{"compound": "tetragonal Hf4Si3GeS4", "space_group": "I-42m, no. 121", "method": "DFT (LDA)", "energy of mixing from HfSiS and HfGeS in the P4/nmm structure [meV/atom]": 2.834}